Simulation summary

Ruddlesden-Popper Sr3Mo2O7 (I4/mmm) by RPBE -> volume of the conventional unit cell (24 atoms) 338.1 Å³
orthorhombic magnesium metastannate (#63) by SevenNet-0 (machine-learned potential) -> volume of the conventional unit cell (20 atoms) 225.2 Å³
orthorhombic Sn2Cd2STe3 (#47) by AM05 -> volume of the conventional unit cell 218.0 Å³, number of atoms in the cell 8
tetragonal Ni5TiKTe2 (#123) by r2SCAN+rVV10 -> volume of the conventional unit cell 157.8 Å³, number of formula units Z 1
tetragonal ZnHg2SeTe2 (#119) by SevenNet-l3i5 (machine-learned potential) -> volume of the conventional unit cell (12 atoms) 387.5 Å³
tetragonal calcium silicon nitride (#122) by r²SCAN -> volume of the conventional unit cell 192.3 Å³, number of formula units Z 4
orthorhombic VCuRb2S4 (#70) by PBE+U -> volume of the conventional unit cell 1795 Å³, number of atoms in the cell 64
Cd4SeTe3 (Cm) by GGA-PBE -> volume of the conventional unit cell 553.7 Å³, number of formula units Z 2
monoclinic HgK2SiS2Se2 (#5) by r²SCAN -> volume of the conventional unit cell (Z = 2) 416.7 Å³
tetragonal Pt2NiRu (#123) by PET-OMat-S (machine-learned potential) -> volume of the conventional unit cell 56.18 Å³, number of formula units Z 1, volume per atom 14.05 Å³
orthorhombic Ti3Si4 (#63) by r²SCAN -> volume of the conventional unit cell 409.6 Å³, number of formula units Z 4
monoclinic ZrSnNa2S4 (#10) by HSE -> volume of the conventional unit cell 176.7 Å³, number of atoms in the cell 8